{"compound": "BaYb2NiO5", "space_group": "Immm, no. 71", "method": "r2SCAN+U", "pressure shift rate of the highest-frequency vibrational mode [cm-1/GPa]": 8.3, "−d ln ω_max/d ln V": 1.57, "minimum mode Grüneisen parameter for frequencies at or above 50 cm-1": 0.63, "K_0 [GPa]": 149}